formula & symmetry & functional & S$_{vib}$(298 K, r2SCAN) [J/(mol K)] & frequency of the top phonon branch at Γ at the r2SCAN level, ignoring LO-TO splitting [1/cm] & r²SCAN minimum phonon frequency (negative if imaginary, otherwise set to 0) [1/cm] & min. optical phonon freq. at Γ (DFT-r2SCAN, neg. if imag.) [1/cm] & average phonon frequency ⟨ω⟩ calculated with r2SCAN [1/cm] & E$_{ZPE}$ (r2SCAN) [meV/atom] \\
\hline
NiPdSi & P-62m & r2SCAN, harmonic & 84.3 & 395 & 0 & 94 & 219 & 40.7 \\
Pd2AsTe & P21/c & r2SCAN, harmonic & 170.0 & 195 & 0 & 44 & 115 & 21.5 \\
NiPd$_{2}$Te$_{2}$ & Ibam & r2SCAN, harmonic & 205.5 & 261 & 0 & 62 & 123 & 22.9 \\
MgSnO2F2 & Pmmm & r2SCAN, harmonic & 112.2 & 794 & 0 & 40 & 350 & 65.0 \\